Sc3PtAl3Ge2 in P-62m
functional: r²SCAN
critical temperature for superconductivity with Coulomb parameter μ* = 0.10: 4.8 K
critical temperature for superconductivity with Coulomb parameter μ* = 0.16: 2.1 K

orthorhombic BaCuSe3Y in Cmcm, ε_biax = -2% in the (001) plane
functional: r²SCAN
frequency of the lowest Γ-point optical mode (negative values denote imaginary frequencies): 50.93 cm⁻¹
average high-frequency dielectric constant: 6.833
isotropically averaged refractive index n(λ → ∞): 2.614

monoclinic Ca2CoGa2 in C2/m
functional: r²SCAN
stiffness coefficient c11: 56.2 GPa
stiffness coefficient c12: 36.8 GPa
stiffness coefficient c13: 20.4 GPa
stiffness coefficient c22: 96.2 GPa
stiffness coefficient c23: 25.4 GPa
stiffness coefficient c33: 108 GPa

Hg2Ni2SF6 in Fd-3m
functional: r2SCAN+U
energy above hull (E_hull): 0.0 meV/atom
D_calc: 7.14 g/cm3
formation energy with SOC: -1.800 eV atom⁻¹

orthorhombic Mg6Pd5Rh in Cmmm
functional: r²SCAN
width of the energy range where the principal components of Re ε differ in sign: 0.00 eV
avg. Im ε_inter for λ from 800 to 2500 nm: 27

LaCo2Al in P63/mmc
functional: r²SCAN
formation energy per atom: -0.22 eV atom⁻¹

hexagonal P3Sc5 in P63/mcm
functional: r²SCAN
color coordinate L*: 66
CIELAB a*: 8
b* (CIELAB color): 2
CIE 1976 a,b chroma: 8

Ac2Rh in R-3m
functional: r2SCAN+rVV10
total magnetic moment per atom: 0.10 Bohr magnetons per atom